Simulation summary

Q: What does r2SCAN with HSE06 band edges give for La on Sr's site in Sr2NdTaO6 (P21/c) (remark: further charges may be stable)?
A: The emission width at 300 K (hole capture at charge 0) is 0.61 eV.

Q: What does DFT-PBEsol give for the Ti-Ru-Au-Pt compound TiRuAuPt (Pmmm, no. 47)?
A: The volume is 14.8 Å³/atom.

Task: estimate the DFT (r2SCAN) result for the Y-Rh-Ag compound Y6Rh5Ag (Immm, no. 71).
Answer: resistivity times mean free path along worst axis 19.1 ×10⁻¹⁶ Ω m²

Task: estimate the DFT (r2SCAN) result for TiTa4Mo (C2/m) (+1.5% uniaxial strain along [100]).
Answer: lowest optical phonon at the zone centre (negative if imaginary) 101.0 cm⁻¹

Task: estimate the DFT (r2SCAN) result for the (10-12) surface plane of strontium zinc arsenide SrZn2As2 (P-3m1, no. 164) (As termination above Zn).
Answer: outer atoms move out from slab middle (As) 0.03 Å

Q: What does DFT (r2SCAN) give for the tungsten copper aluminum silicide W2CuAl4Si (P-4m2, no. 115)?
A: The shear modulus is 87 GPa and the Young's modulus is 222 GPa.

Q: What does HSE06 + spin-orbit coupling give for electrons in the conduction band of gold gallium oxide AuGaO2 (R-3m, no. 166)?
A: The highest power factor over relaxation time (300 K) is 2.9 ×10¹⁰ W/(m K² s), the highest power factor over relaxation time (600 K) is 8.0 ×10¹⁰ W/(m K² s) and the highest power factor over relaxation time (900 K) is 15 ×10¹⁰ W/(m K² s).

Q: What does r2SCAN+U+rVV10 give for the cesium iron oxide Cs5FeO4 (P21/c, no. 14)?
A: The magnetic moment is 0.25 μB/atom.